Simulation summary

According to DFT-r2SCAN, HfSi [Fm3̄m] has a unit cell volume (Z = 4) of 152.4 Å³ and a volume per atom of 19.05 Å³.
At the DFT-HSE06 level, TiCr₂Pd₉ [P4/mmm] shows a unit cell volume (Z = 1) of 179.5 Å³ and a volume per atom of 14.96 Å³.
According to DFT (LDA), ScAlN₂ [R3̄m] has a volume of the unit cell (hexagonal axes) of 113.8 Å³, a number of atoms in the cell of 12 and a volume per atom of 9.483 Å³.
At the DFT-r2SCAN level, NiMnF₈ [Imm2] shows a cell volume V of 220.0 Å³, a number of formula units Z of 2 and a volume per atom of 11.00 Å³.
At the DFT-r2SCAN level, ErSc(BO₃)₂ [R3̄] shows a unit cell volume (hexagonal axes, Z = 3) of 321.9 Å³.
According to DFT-PBEsol, AlAs [Cmc21] has a unit cell volume of 183.3 Å³ and a number of formula units Z of 4.
According to WC, Ti₄Sn₂CN [P3̄m1] has a volume of the conventional unit cell of 116.3 Å³, a number of formula units Z of 1 and a volume per atom of 14.54 Å³.
According to PBE0, SbSeI [Pnma] has a cell volume V of 414.8 Å³ and a number of atoms in the cell of 12.
According to MACE-MPA-0+D3(BJ) (machine-learned potential), La4SiGeBr4 [P2/m] has a volume of the conventional unit cell (10 atoms) of 338.2 Å³.
According to MS0, Ba₂MgSe₂F₂ [P4̄m2] has a cell volume of 173.2 Å³ and a number of formula units Z of 1.
At the DFT-r2SCAN level, La₃Cu₂Sn₄ [C2/m] shows a unit cell volume (18 atoms) of 481.3 Å³ and a volume per atom of 26.74 Å³.
According to DFT (LDA), Co₂Pd₂Pt [I4mm] has a unit cell volume (Z = 2) of 127.5 Å³.
According to DFT-PBE, Dy₆MnSi₂S₁₄ [P3] has a volume of the conventional unit cell of 477.9 Å³ and a number of atoms in the cell of 23.
According to r2SCAN+rVV10, MgGaAt₅ [P1̄] has a unit cell volume (Z = 6) of 1709 Å³ and a volume per atom of 40.70 Å³.
According to DFT-PBEsol, MgAg₂Zn [P4/mmm] has a conventional cell volume of 65.18 Å³ and a number of formula units Z of 1.
According to DFT-PBEsol, Ge₄Si₃C [P3m1] has a unit cell volume of 151.4 Å³ and a number of atoms in the cell of 8.
At the BLYP+D3(BJ) level, hexagonal Na3Sb [P63/mmc] shows a unit cell volume (Z = 2) of 209.0 Å³.
At the revPBE level, wurtzite AlSb [P63mc] shows a unit cell volume (Z = 2) of 123.7 Å³.
At the PET-OMat-S (machine-learned potential) level, CrZnO₂ [R3̄m] shows a unit cell volume (hexagonal axes, Z = 3) of 146.6 Å³.
According to DFT-PBEsol, CoNiAl₂ [P2₁] has a cell volume V (8 atoms) of 95.03 Å³.
According to r2SCAN+rVV10, LiTl₂RhCl₆ [P3̄m1] has a unit-cell volume of 236.8 Å³ and a number of formula units Z of 1.
At the DFT-r2SCAN level, Hf₂RuPd [P4/mmm] shows a unit-cell volume of 69.92 Å³ and a number of atoms in the cell of 4.
According to HSEsol, In₂Sn [C2/m] (remark: doubtful: it relaxed to a cell whose proportions differ from the given one's by over 8%) has a unit cell volume (12 atoms) of 308.7 Å³ and a volume per atom of 25.72 Å³.
At the TPSS level, LiPtAuGa [F4̄3m] shows a cell volume (Z = 4) of 244.5 Å³ and a volume per atom of 15.28 Å³.